hexagonal TiCoGe in P-62m (uniaxial strain ∥ [11-20]: -3.6%, transverse dimensions constant) was studied in DFT-PBEsol, where its total magnetic moment per atom equals 0.00 μB per atom.

Within DFT-r2SCAN, cubic Lu6Mn23 in Fm-3m is found to have a total magnetic moment per atom of 1.19 μB per atom. Experimentally, it has a saturation moment per atom of 0.317 μB.

Rh2FeIn in Fm-3m was studied in DFT-r2SCAN, where its total magnetic moment per atom equals 1.13 μB per atom.

Within DFT-r2SCAN, tetragonal V5Ga4 in I4/mmm is found to have a total magnetic moment per atom of 0.10 μB per atom.

Within DFT-r2SCAN, tetragonal MnFe2Ni9 in P4/mmm is found to have a total magnetic moment per atom of 1.36 μB per atom.

Within r2SCAN+rVV10, Ga2Sn3Bi2 in Pnnm is found to have a total magnetic moment per atom of 0.00 μB per atom.

Within r2SCAN+rVV10, triclinic EuV2O2F8 in P-1 is found to have a total magnetic moment per atom of 0.54 μB per atom.

Within DFT-r2SCAN, hexagonal RuAl2Si in P63/mmc is found to have a total magnetic moment per atom of 0.00 μB per atom.

L10 NiPt in P4/mmm was studied in r2SCAN+rVV10, where its total magnetic moment per atom equals 0.64 μB per atom. Experiment gives NiPt (disordered, Fm-3m) a saturation moment per atom of 0.25 μB (disordered, vibrating sample magnetometer).

Within DFT-PBEsol, orthorhombic CePtIn2 in Cmcm is found to have a total magnetic moment per atom of 0.12 μB per atom.

the (100) tetragonal WCo3 surface in I4/mmm (t_film = 3.6 Å) was studied in DFT-HSE06, where its total magnetic moment per atom equals 1.08 μB per atom.

Within DFT-r2SCAN, W3Cr5 in Amm2 is found to have a total magnetic moment per atom of 0.01 μB per atom.

Within r2SCAN+U, orthorhombic Bi2CuIrO8 in Cmmm is found to have a total magnetic moment per atom of 0.18 μB per atom.

monoclinic Rb2ScPaS4 in P2/m was studied in r2SCAN+rVV10, where its total magnetic moment per atom equals 0.00 μB per atom.

Within DFT-r2SCAN, La2CoRhSi4 in Amm2 is found to have a total magnetic moment per atom of 0.00 μB per atom.

Within DFT-r2SCAN, monoclinic Ac2Fe2Ge2N in C2/m is found to have a total magnetic moment per atom of 0.00 μB per atom.